Calculated properties

orthorhombic GeOF₂ [Pna2₁, orthorhombic] by r2SCAN+rVV10, harmonic, at constant volume (remark: relaxed again to a b axis 9% shorter than its try's) -> lattice specific heat at 298 K in the harmonic approximation (r2SCAN) 75.2 J/(mol K)
rhombohedral Ba₉Sc₂Si₆O₂₄ [R3̄, rhombohedral] by r2SCAN, harmonic, at constant volume -> lattice specific heat at 298 K in the harmonic approximation (r2SCAN) 763 J/(mol K)
orthorhombic NiBe₂ [Fddd, orthorhombic] by r2SCAN, harmonic, at constant volume -> lattice specific heat at 298 K in the harmonic approximation (r2SCAN) 54.9 J/(mol K)
tetragonal LiCuO [I4/mmm, tetragonal] by r2SCAN, harmonic, at constant volume -> lattice specific heat at 298 K in the harmonic approximation (r2SCAN) 57.9 J/(mol K)
Li2AgGa2 [R-3m] by r2SCAN, harmonic, at constant volume -> lattice specific heat at 298 K in the harmonic approximation (r2SCAN) 113.5 J/(mol K)
monoclinic NaLi₄F₅ [C2/m, monoclinic] by r2SCAN, harmonic, at constant volume -> lattice specific heat at 298 K in the harmonic approximation (r2SCAN) 207 J/(mol K)
hexagonal Mo₃CoP₄ [P6₃/mmc, hexagonal] by r2SCAN+rVV10, harmonic, at constant volume -> lattice specific heat at 298 K in the harmonic approximation (r2SCAN) 168.8 J/(mol K)
cubic GeSi₇ [P4̄3m, cubic] by r2SCAN, harmonic, at constant volume -> lattice specific heat at 298 K in the harmonic approximation (r2SCAN) 160.8 J/(mol K)
AsSeS [P21/c] by r2SCAN+D4, harmonic, at constant volume -> lattice specific heat at 298 K in the harmonic approximation (r2SCAN) 69.3 J/(mol K)
RuTaO4 [I41md] by r2SCAN, harmonic, at constant volume -> lattice specific heat at 298 K in the harmonic approximation (r2SCAN) 111.0 J/(mol K)
monoclinic Zr₅N₆ [C2/m, monoclinic] by r2SCAN, harmonic, at constant volume -> lattice specific heat at 298 K in the harmonic approximation (r2SCAN) 214 J/(mol K)
ReB [P-6m2] by r2SCAN, harmonic, at constant volume -> lattice specific heat at 298 K in the harmonic approximation (r2SCAN) 35.8 J/(mol K)
MgZr5Ru6 [Immm] by r2SCAN, harmonic, at constant volume -> lattice specific heat at 298 K in the harmonic approximation (r2SCAN) 280 J/(mol K)
tetragonal Fe₃Co₄Si [I4/mmm, tetragonal] by r2SCAN, harmonic, at constant volume -> lattice specific heat at 298 K in the harmonic approximation (r2SCAN) 177.6 J/(mol K)
villiaumite (NaF) by r2SCAN, harmonic, at constant volume -> lattice specific heat at 298 K in the harmonic approximation (r2SCAN) 44.6 J/(mol K); vs expt.: heat capacity 11 cal/(mol K) (298 K)
monoclinic Sc₂PtGe [P2₁/m, monoclinic] by r2SCAN, harmonic, at constant volume -> lattice specific heat at 298 K in the harmonic approximation (r2SCAN) 94.4 J/(mol K)
Hf2Ta2C3 [R-3m] by r2SCAN, harmonic, at constant volume -> lattice specific heat at 298 K in the harmonic approximation (r2SCAN) 133.7 J/(mol K)
monoclinic TlMn₂S₄ [P2/m, monoclinic] by r2SCAN, harmonic, at constant volume -> lattice specific heat at 298 K in the harmonic approximation (r2SCAN) 161.7 J/(mol K)
hexagonal Hf₅As₄ [P6₃/mcm, hexagonal] by r2SCAN, harmonic, at constant volume -> lattice specific heat at 298 K in the harmonic approximation (r2SCAN) 215.1 J/(mol K)
orthorhombic Sc₃BO₆ [Pnma, orthorhombic] by r2SCAN, harmonic, at constant volume -> lattice specific heat at 298 K in the harmonic approximation (r2SCAN) 170 J/(mol K)
tetragonal Fe₃Si₄B [I4/mcm, tetragonal] by r2SCAN, harmonic, at constant volume -> lattice specific heat at 298 K in the harmonic approximation (r2SCAN) 164.8 J/(mol K)
orthorhombic SrTi₅O₁₁ [Pnma, orthorhombic] by r2SCAN, harmonic, at constant volume -> lattice specific heat at 298 K in the harmonic approximation (r2SCAN) 318 J/(mol K)
FeSi-type MnSi by r2SCAN, harmonic, at constant volume -> lattice specific heat at 298 K in the harmonic approximation (r2SCAN) 42.8 J/(mol K); vs expt.: heat capacity 45.93 J/(mol K) (298.15 K)
tetragonal OsGa₃ [P4₂/mnm, tetragonal] by r2SCAN, harmonic, at constant volume -> lattice specific heat at 298 K in the harmonic approximation (r2SCAN) 94.0 J/(mol K)
La2CuSbSe4S [Pnma] by r2SCAN+rVV10, harmonic, at constant volume -> lattice specific heat at 298 K in the harmonic approximation (r2SCAN) 216.0 J/(mol K)
orthorhombic Ba₃PtZn₂ [Pnma, orthorhombic] by r2SCAN, harmonic, at constant volume -> lattice specific heat at 298 K in the harmonic approximation (r2SCAN) 147.6 J/(mol K)
trigonal SiTe₂ [P3̄m1, trigonal] by r2SCAN+rVV10, harmonic, at constant volume -> lattice specific heat at 298 K in the harmonic approximation (r2SCAN) 71.1 J/(mol K)
cubic double perovskite Ba₂MgWO₆ by r2SCAN, harmonic, at constant volume -> lattice specific heat at 298 K in the harmonic approximation (r2SCAN) 199 J/(mol K)
orthorhombic La₄As₃Se [Cmmm, orthorhombic], element: Se by r2SCAN, harmonic, at constant volume -> lattice specific heat at 298 K in the harmonic approximation (r2SCAN) 193.6 J/(mol K)
monoclinic HfZr₄O [C2/c, monoclinic], element: O by r2SCAN, harmonic, at constant volume -> lattice specific heat at 298 K in the harmonic approximation (r2SCAN) 136.8 J/(mol K)
tetragonal Rb₃W₂Si₂N₈ [P4̄m2, tetragonal] by r2SCAN, harmonic, at constant volume -> lattice specific heat at 298 K in the harmonic approximation (r2SCAN) 276 J/(mol K)
orthorhombic Hf₄Be₂GeSiTe₂ [Pmm2, orthorhombic] by r2SCAN+rVV10, harmonic, at constant volume -> lattice specific heat at 298 K in the harmonic approximation (r2SCAN) 217 J/(mol K)